Computed values

Compound	Space group	Case	Functional	Result
Ga₅IrSc₂	No. 139	-	r2SCAN meta-GGA	mean Bader basin volume V_Bader of Sc 10.5 Å3; mean Bader basin volume V_Bader of Ir 23.4 Å3; mean Bader basin volume V_Bader of Ga 17.1 Å3
Ba2ScCl7	P21/c	-	r2SCAN+rVV10	density of states effective mass for electrons 7.5 m_e; Nc at room temperature 5.2e+20 cm⁻³; splitting between the lowest and second-lowest conduction bands 0.00 eV; hole effective mass mp* 5.4 m_e; hole density-of-states effective mass 4.0 m_e; hole effective density of states (Nv) at room temperature 2e+20 cm⁻³
MgO₄SnZn	No. 74	-	r2SCAN meta-GGA	Zn 3d PDOS per atom integrated over occupied states 10; band center ε_3d − E_VBM of occupied Zn states -3.87 eV; Sn 5s PDOS per atom integrated over occupied states 0.7; band center ε_5s − E_VBM of occupied Sn states -6.10 eV; Sn 5p PDOS per atom integrated over occupied states 0.9; band center ε_5p − E_VBM of occupied Sn states -3.60 eV
Ag₄CaY₃	No. 123	neutral Ca monovacancy (VCa), 32 atoms per supercell	r2SCAN meta-GGA	density of states within about 0.4 eV of the Fermi energy 0.719 states/eV per atom
Ga₂S₂Te	No. 109	electrons as charge carriers	r2SCAN + SOC	maximum S²σ/τ at room temperature for abs(S) ≥ 100 μV/K 14 ×10¹⁰ W/(m K² s)
F₆RbRhTl	No. 149	-	HSE06 hybrid DFT	calculated lowest direct bandgap 0.93 eV
BiInO₆Sn	No. 102	119Sn Mössbauer spectrum	r2SCAN meta-GGA	δIS (Sn, rel. to CaSnO₃ or SnO₂) 0.08 mm/s; Sn quadrupole splitting -0.46 mm/s; main component Vzz of the EFG tensor at Sn 4.81 ×10²¹ V/m²; ηQ(Sn) 0.97
BaPdCl5	Immm	-	r2SCAN+rVV10	hole density-of-states effective mass 2.6 m_e; hole effective density of states (Nv) at room temperature 1e+20 cm⁻³; energy separation to the next valence band of the same spin 1.04 eV